DFT results

- CsMnNbO4 (I-4): r2SCAN+U unit cell volume 326.5 Å³, number of formula units Z 2, volume per atom 23.32 Å³
- IrRhPt10 (I4/mmm): vdW-DF3-opt2 volume of the conventional unit cell (Z = 2) 362.6 Å³, volume per atom 15.11 Å³
- AlAs (Cmcm): vdW-DF2 (remark: doubtful) cell volume (Z = 4) 170.3 Å³, volume per atom 21.29 Å³
- CrIn2O6 (I-42m): MACE-MPA-0 (machine-learned potential) volume of the unit cell (Z = 2) 231.3 Å³, volume per atom 12.85 Å³